According to r²SCAN, Cu2Cr3TiS8 (space group R-3m) (at 300 K) has a median phonon mean free path for heat conduction of 190 nm, a v_median of heat-carrying phonons of 3.1 km s⁻¹ and a median heat-carrier lifetime of 43 ps.

At the r²SCAN level, Ag5Au6Bi (space group Immm) shows a n(Bi 6p) per atom summed over filled states of 3.5 and a centre of gravity of the occupied Bi 6p states with respect to the Fermi energy of -3.87 eV.

At the r²SCAN level, CaNiCN (space group P4/nmm) shows an absolute value of the nuclear quadrupole coupling constant of nitrogen of 0.299 MHz and a highest NQR transition frequency for N of 0.224 MHz.

At the HSE06 level, wurtzite magnesium telluride (+1.5% biaxial strain in the (0001) plane) shows a lowest q = 0 optical phonon frequency ν_opt (minus sign if imaginary) of 42.71 cm⁻¹.

At the optB88-vdW level, a bismuth dopant on an antimony site (BiSb) (site 2 of 2) in AuSb4Te7 (space group P-3m1) (1 in 12) (remark: doubtful: it includes the strain energy of another functional's geometry) shows a substitutional energy of -0.3 eV.

According to r²SCAN, Mn2CoAs3(01-15) surface (space group R-3m) has a workfunction of 4.6 eV.

At the vdW-DF2 level, BaCaPtO3 (space group C2/m) (on the lattice of BaSrPtO3) shows a calculated minimum vertical band gap of 0.946 eV.

According to GW (G0W0@r²SCAN), half-Heusler TaCoSn has a calculated direct band gap of 1.88 eV, a Z_VBM of 0.70, a calculated band gap in the presence of spin-orbit coupling of 1.16 eV and a calculated min. direct gap (incl. SOC) of 1.62 eV.